Calculated properties

When Zr2PdCu (Amm2, orthorhombic) is calculated with r2SCAN, the abs(C_Q) for Cu is 21.2 MHz and the frequency of the uppermost Cu NQR line is 10.7 MHz. When LaNi5As2 (Immm, orthorhombic) is calculated with r2SCAN, the abs(C_Q) for As is 43.0 MHz and the frequency of the uppermost As NQR line is 23.6 MHz. We ran r2SCAN+rVV10 on C17H19ClN2O3 (C2, monoclinic) and found that its abs(C_Q) for Cl is 4.44 MHz and its frequency of the uppermost Cl NQR line is 2.22 MHz. When Ca2CrAsO6 (P2_1/m, monoclinic) is calculated with r2SCAN+U, the abs(C_Q) for As is 93.0 MHz and the frequency of the uppermost As NQR line is 46.5 MHz. We ran r2SCAN+rVV10 on ZnHfCl6 (P-31c) and found that its abs(C_Q) for Hf is 107 MHz, its frequency of the uppermost Hf NQR line is 23.0 MHz, its EFG tensor eigenvalue V_zz for Cl is -6.94 ×10²¹ V/m², its chlorine electric field gradient (EFG) asymmetry parameter is 0.43, its abs(C_Q) for Cl is 13.7 MHz and its frequency of the uppermost Cl NQR line is 7.06 MHz. We ran r2SCAN+rVV10 on KSrBiCl6 (P-31c, trigonal) and found that its abs(C_Q) for Sr is 18.0 MHz, its frequency of the uppermost Sr NQR line is 3.00 MHz, its EFG tensor eigenvalue V_zz for Bi is 2.50 ×10²¹ V/m², its bismuth electric field gradient (EFG) asymmetry parameter is 0.00, its abs(C_Q) for Bi is 25.6 MHz and its frequency of the uppermost Bi NQR line is 4.26 MHz. We ran r2SCAN+rVV10 on CmIBr2 (C2/m, monoclinic) and found that its abs(C_Q) for Br is 63.9 MHz and its frequency of the uppermost Br NQR line is 32.3 MHz. When LiNiPaSe3 (P2_1/m, monoclinic) is calculated with r2SCAN, the abs(C_Q) for Ni is 17.4 MHz and the frequency of the uppermost Ni NQR line is 8.70 MHz.